With DFT-PBEsol, we obtain for PdZr₂Si₂ (Immm) an elastic Debye temperature of 490.3 K.
With r2SCAN+rVV10, we obtain for SrGa2As2 (R-3m) an energy of formation of -0.78 eV/atom.
Calculations on PtPd₄W (P2/m) with DFT (r2SCAN) (remark: metallic, and in good metals electrons carry most of the heat) yield a bulk over shear modulus of 2.74, a longitudinal sound speed of 4.73 km/s, a transverse sound speed of 2.34 km/s, a mean sound speed of 2.63 km/s, a Debye temperature of 318 K and a minimum lattice thermal conductivity of 0.86 W/(m K).
Calculations on CsNaLiGaAs2 (Pbcm) with DFT (r2SCAN) yield a density of 4.18 g/cm³, an energy above competing phases of 25 meV/atom and a cohesive energy of 2.66 eV/atom.
With DFT (r2SCAN), we obtain for Tl₃Sr (Pm3̄m) a states at the Fermi level of 0.55 per eV per atom.
With hybrid DFT (HSE06), we obtain for the TiHf₂S₆ (201̄) surface (C2/m) (top layer 3 S, then Hf₂Ti, from the bulk band edges) a surface ionization energy of 6.73 eV.
With r2SCAN with spin–orbit coupling, we obtain for InTaTi₄ (C2/m) a magnetic anisotropy constant of 0.45 MJ/m³ and a magnetic anisotropy energy of 0.075 meV per magnetic atom.
Calculations on Zn₂SiSe₄ (I4̄2m) (at a temperature of 300 K) with DFT (r2SCAN) yield a median free path (heat carriers) of 96 nm, a median speed (heat carriers) of 2.2 km/s and a median lifetime (heat carriers) of 40 ps.
Calculations on MgMn2Ge4O12 (C2) with hybrid DFT (HSE06) yield a computed least direct gap of 2.76 eV.
Calculations on Y2Ru3Ga (R-3m) with r2SCAN with spin–orbit coupling yield a spin magnetisation of 0.22 T.
With r2SCAN+rVV10, we obtain for the Sn₂TlSe₃ (101̄3) surface (P3̄m1) (remark: perhaps lowered by a distortion) a surface energy of 0.33 J/m2.
With hybrid DFT (HSE06), we obtain for HgMg₅STe₅ (Pmm2) a computed band gap of 2.13 eV.
With DFT (r2SCAN), we obtain for MnB (Cmcm) a shear modulus of 197 GPa and a Young's modulus of 469 GPa.
With HSE06 with spin–orbit coupling, we obtain for n-type carriers in MgCa₂O₃ (Immm) a Seebeck coefficient at 300 K (doping 1e+18 per cm³) of -456 μV/K, a Seebeck coefficient at 300 K (doping 1e+19 per cm³) of -267 μV/K, a Seebeck coefficient at 300 K (doping 1e+20 per cm³) of -118 μV/K and a Seebeck coefficient at 300 K (doping 1e+21 per cm³) of -45 μV/K.
Calculations on IrNa₂Cs₂O₄ (C2/m) with hybrid DFT (HSE06) yield a computed band gap of 2.20 eV.
Calculations on SnMgSc (P6₃/mmc) with DFT (r2SCAN) yield a mean interband ε2 from 800 to 2500 nm of 32.